First-principles data

Compound; Symmetry; System; Theory; Remark; Result
Ti4VGa3; No. 139; -; DFT-r2SCAN; -; "elastic constant C11 244 GPa; elastic constant C12 42.6 GPa; elastic constant C13 122 GPa; elastic constant C33 167 GPa; elastic constant C44 99.2 GPa; elastic constant C66 27.0 GPa"
Tl2C2O4; No. 14; -; DFT-r2SCAN; -; static dielectric constant 12.5
Ti5Mo; No. 2; -; DFT-HSE06; -; computed Eg 0.00 eV
MgC2; No. 136; under biaxial strain of +1.6% in the (110) plane, other dimensions fixed; DFT-r2SCAN; -; "frequency of the lowest Γ-point optical mode (negative values denote imaginary frequencies) -124.5 cm⁻¹; mean clamped-ion dielectric constant 3.850; isotropically averaged refractive index n(λ → ∞) 1.962"
Tl2Pb3NpSe6; No. 12; -; r2SCAN+rVV10; -; E_f -0.85 eV/atom
BaPt(AsO4)2; No. 12; -; DFT-r2SCAN; -; "centre of the most intense infrared absorption band 723 cm⁻¹; intensity of the strongest IR band 2153 km/mol; summed IR intensity ΣI_IR 7268 km/mol; maximum polar LO phonon wavenumber 903 cm⁻¹"
K3NaV2O7; No. 12; -; r2SCAN shifted to the HSE06 gap; -; "long-wavelength refractive index 1.77; optical dielectric constant 3.15; refractive index at a wavelength of 589 nm 1.81; zero-frequency electronic birefringence Δn(0) 0.112; Δn at 589 nm 0.119; Abbe's number 29"
Ca2IrPd3Ge4; P-4m2; -; DFT-r2SCAN; -; worst-axis resistivity scaling figure of merit ρ0 × λ 98.0 ×10⁻¹⁶ Ω m²
Lu3ScO6; R-3; -; DFT-r2SCAN; -; "centre of the most intense infrared absorption band 344 cm⁻¹; intensity of the strongest IR band 2624 km/mol; summed IR intensity ΣI_IR 8233 km/mol; maximum polar LO phonon wavenumber 654 cm⁻¹"
K2TlSnCl5; No. 36; -; r2SCAN+rVV10; -; "energy above the hull (EAH) 58 meV atom⁻¹; energy of cohesion 3.23 eV/atom; theoretical density 3.67 g cm⁻³; formation energy per atom including spin-orbit coupling -1.626 eV/atom"
UAsP; No. 129; -; DFT-r2SCAN; -; density of states at the Fermi level with spin-orbit coupling 0.47 per eV per atom
Ti3O5; No. 9; -; r2SCAN+U; -; "maximum local moment m_max 0.66 μ_B; volume magnetization μ0M 0.00 T; energy gain of the FM state over the most stable alternative spin configuration -2 meV per magnetic atom"
MgCu2-type BaPd2; -; -; DFT-r2SCAN; doubtful; mean free path of electrons at 300 K 23.00 nm
ZnInGaTe2Se2; No. 1; p-type carriers; HSE06+SOC; -; "(PF/τ)_max (300 K) 7.1 ×10¹⁰ W/(m K² s); (PF/τ)_max (600 K) 23 ×10¹⁰ W/(m K² s); (PF/τ)_max (900 K) 38 ×10¹⁰ W/(m K² s)"
CaCu3InS4; No. 40; -; r2SCANh; -; computed Eg 1.61 eV
CaMg3SiN4; I41/a; Mg on Ca's site, in the growth that favours it most; r2SCAN with HSE06 band edges; -; formation energy (EF = Eg/2) 0.88 eV
TiIr3Ga2; No. 65; -; DFT-r2SCAN; -; cell volume per atom 14.3 Å^3/atom
SrCu2Te2; No. 139; -; DFT-r2SCAN; -; E_f -0.74 eV/atom
SrGe7P12; No. 148; -; DFT-r2SCAN; -; "principal component of the electric field gradient at the strontium site -2.74 ×10²¹ V/m²; asymmetry parameter of the electric field gradient at Sr 0.00; modulus of the strontium nuclear quadrupole coupling e²Qq/h 20.2 MHz; Sr NQR frequency ν_NQR (highest line) 3.37 MHz"
P-4m2 InGaP2(100) [zincblende (110)] on P-4m2 InGaAs2(100) [zincblende (110)]; -; -; r2SCAN+rVV10 with HSE06 band edges; not checked against measurements; "VBO (InGaP2 relative to InGaAs2) -0.55 eV; CBO (InGaP2 relative to InGaAs2) 0.68 eV"
Ge4SeS3; Pm; holes; HSE06+SOC; -; "(PF/τ)_max (300 K) 17 ×10¹⁰ W/(m K² s); (PF/τ)_max (600 K) 52 ×10¹⁰ W/(m K² s); (PF/τ)_max (900 K) 86 ×10¹⁰ W/(m K² s)"
HgZn3S4; No. 215; -; DFT-PBEsol; -; "frequency of the lowest Γ-point optical mode (negative values denote imaginary frequencies) 48.87 cm⁻¹; average κL at 300 K 5.309 W m⁻¹ K⁻¹"
LaMgPdGa2; Imm2; -; DFT-r2SCAN; -; "unscreened Drude plasma energy 4.43 eV; lowest principal unscreened plasma frequency 4.34 eV; energy of the lowest plasmon mode 12.65 eV; localised surface plasmon Q factor (−ε1/ε2) for 633 nm light 0.26; fraction of incident sunlight absorbed by an opaque specimen 40 %; VLT (10 nm film) 26 %"
hexagonal Pd2Ge; No. 189; -; DFT-r2SCAN; -; "average vibrational frequency of the palladium atoms 125 cm⁻¹; average vibrational frequency of the germanium atoms 168 cm⁻¹"
Au2SeS; No. 8; -; r2SCAN+rVV10; -; electron band mass 0.26 mₑ
LiPdCd2; No. 225; -; DFT-r2SCAN; -; "ε″ (interband, 0.5 eV) 18; ε″ (interband, 0.75 eV) 20; ε″ (interband, 1 eV) 23; ε″ (interband, 1.25 eV) 10; ε″ (interband, 1.5 eV) 6.0; ε″ (interband, 2 eV) 2.3"
D023 TiAl3; -; (101) facet, terminated by a half layer of Al over Al, Al and Ti; DFT-r2SCAN; -; mean tensile surface stress (τ11 + τ22)/2 2.1 N/m
InGaSb (31.25% In)–In0.875Al0.125As0.75Sb0.25 heterointerface on a (110) GaSb substrate; -; -; HSE06+SOC; -; "CBO (In0.875Al0.125As0.75Sb0.25 relative to In0.3125Ga0.6875Sb) -0.615 eV; VBO (In0.3125Ga0.6875Sb relative to In0.875Al0.125As0.75Sb0.25) 0.491 eV; computed energy gap of In0.3125Ga0.6875Sb 0.406 eV; computed energy gap of In0.875Al0.125As0.75Sb0.25 0.283 eV"
RbK2VBr6; No. 146; -; r2SCAN+SOC; -; "orbital moment μL of V for spins parallel to the c axis 0.007 μ_B; local orbital moment on V for spin quantisation along the a axis -0.034 μ_B"
CaBi2Te4; No. 166; temperature: 600, bands: hse06, doping: 21; Boltzmann transport at a constant relaxation time (r2SCAN's bands fitted to HSE06's, with spin-orbit coupling); -; "n-type PF_max (600 K, τ = 10 fs) 5.7 μW/(cm K²); maximum n-type power factor along the best axis at 600 K (τ = 10 fs) 7.8 μW/(cm K²); n-type power factor anisotropy at 600 K (best-axis peak over worst-axis value at the same doping) 4.9; Seebeck coefficient at 600 K and a hole concentration of 10²¹ cm⁻³ in the constant relaxation time approximation 28 μV K⁻¹; conductivity effective mass m*c at 600 K for a hole concentration of 10²¹ cm⁻³ 1.22 mₑ; hole complexity factor at 600 K and p = 10²¹ cm⁻³ 0.2"
L12 YIn3; -; -; DFT-r2SCAN; -; "ħω_p 6.6 eV; square root of the mean-square Fermi velocity 0.88 ×10⁶ m/s; density of states at the Fermi level for both spins 0.52 per eV per atom; λ 0.51; λtr 0.51; phonon energy at which the cumulative transport electron-phonon coupling reaches half its total 12 meV"
TbTmS2Cl2; Pmm2; -; DFT-HSE06; 4f levels left out; computed smallest direct gap 3.80 eV